Calculated properties

| compound | symmetry | case | functional | remark | refractive index n | optical birefringence | lab value |
|---|---|---|---|---|---|---|---|
| MnVO3-II | - | - | HSE06, on the structure from r²SCAN+U, of the electrons alone, at long wavelengths | - | 2.587 | 0.241 | - |
| Sr5Nb4O15 | P-3c1 | - | PBE+D3 | of the electrons alone, at long wavelengths | 2.21 | 0.151 | - |
| AgAu4I3Br2 | C2221 | - | HSEsol, of the electrons alone, at long wavelengths | - | 2.229 | 0.123 | - |
| 3C-SiC | - | r2SCAN-optimized structure | r²SCAN with independent particles and G0W0's gap, at long wavelengths | - | 2.44 | 0.000 | refractive index 2.65 (cubic, at 589 nm); SiC (phase not stated): size of the birefringence 0.043 (single crystal, at 589 nm) |